La2Cu3Au [Fmmm, no. 69] by r2SCAN → stiffness matrix element C44 14.6 GPa, stiffness matrix element C55 19.1 GPa, stiffness matrix element C66 19.3 GPa